NaCuNiF6 (Pc), transition: Curie
functional: PBE+U linear response, Monte Carlo
Curie temperature by linear response: 491 K

Sr4CrOsTc2O12 (P4/m), transition: Curie
functional: r2SCAN linear response, Monte Carlo
Curie temperature by linear response: 675 K

KV5S8 (Cm)
functional: r2SCAN linear response, Monte Carlo
Curie temperature by linear response: 230 K